Computed values

Calculations on Mn1 Ni1 Sc1 (space group Imma) with r²SCAN yield a unscreened plasma energy of free electrons of 3.48 eV, a least unscreened plasma energy over polarisations of 3.13 eV, a lowest plasmon of 13.94 eV, a plasmonic quality −ε1/ε2 at 633 nm of 0.24, a sunlight absorbed by an opaque piece of 41 % and a daylight through a 10 nm film of 25 %.
With r²SCAN, we obtain for Ba2Pd3CuGe4 (space group P-4m2) a unscreened plasma energy of free electrons of 4.37 eV, a least unscreened plasma energy over polarisations of 2.75 eV, a lowest plasmon of 12.24 eV, a plasmonic quality −ε1/ε2 at 633 nm of 0.85, a sunlight absorbed by an opaque piece of 37 % and a daylight through a 10 nm film of 43 %.
Calculations on BaAgSe2 (space group P4/mmm) with r2SCAN+rVV10 yield a unscreened plasma energy of free electrons of 3.98 eV, a least unscreened plasma energy over polarisations of 0.44 eV, a lowest plasmon of 2.39 eV, an interband onset of 0.43 eV, a width of clear window above plasmon of 0.00 eV and a plasmonic quality −ε1/ε2 at 633 nm of 0.64.
Calculations on Ag3 Au2 Sc3 (space group P-62m) with r²SCAN yield a unscreened plasma energy of free electrons of 3.26 eV, a least unscreened plasma energy over polarisations of 2.87 eV, a lowest plasmon of 10.89 eV, a plasmonic quality −ε1/ε2 at 633 nm of 0.42, a sunlight absorbed by an opaque piece of 38 % and a daylight through a 10 nm film of 35 %.